Calculated properties

Calculations on Hf₃₂CuC₂₈S₈ (P3m1, No. 156) with PBEsol yield a net magnetic moment per f.u. of 0.00 Bohr magnetons.

With vdW-DF-cx, we obtain for Ca₁₈Ga₁₇AlSe₁₈S₂₇ (P3m1, No. 156) a net magnetic moment per f.u. of 0.00 Bohr magnetons.

With r²SCAN, we obtain for Pd3H4 (Pm-3m) a net magnetic moment per f.u. of 0.00 Bohr magnetons.

Calculations on CdZnGe₂As₄ (I-4, No. 82) with r2SCAN+rVV10 yield a net magnetic moment per f.u. of 0.00 Bohr magnetons.

With r²SCAN, we obtain for La2SnO5 (Pnma) a net magnetic moment per f.u. of 0.00 Bohr magnetons.

Calculations on KTl2BiF6 (Fm-3m) with r²SCAN yield a net magnetic moment per f.u. of 0.00 Bohr magnetons.

Calculations on TiFeSb (P6₃mc, No. 186) with r2SCAN+SOC (remark: doubtful; other calculations of this phase find no net moment) yield a net magnetic moment per f.u. of 1.21 Bohr magnetons.

With r2SCAN+rVV10, we obtain for InHf2ZrS6 (R-3) a net magnetic moment per f.u. of 0.00 Bohr magnetons.

Calculations on KZnAs (P6₃/mmc, No. 194) with r2SCAN+rVV10 yield a net magnetic moment per f.u. of 0.00 Bohr magnetons.

With r²SCAN, we obtain for Cr5PtPdNi3 (Amm2) (remark: doubtful; another spin order may be lower) a net magnetic moment per f.u. of 3.37 Bohr magnetons.

Calculations on HoCr₂Ge₂C (P4/mmm, No. 123) with r²SCAN (remark: 4f moments left out) yield a net magnetic moment per f.u. of 0.00 Bohr magnetons.

Calculations on TaNbO₄ (C2/m, No. 12) with HSE06 yield a net magnetic moment per f.u. of 0.00 Bohr magnetons.